When Imma MgB7(010) on Pnma LaLuO3(001) is calculated with r2SCAN+rVV10 with HSE06 band edges, the valence band offset of MgB7 with respect to LaLuO3 is 2.04 eV and the conduction band offset of MgB7 with respect to LaLuO3 is -2.36 eV.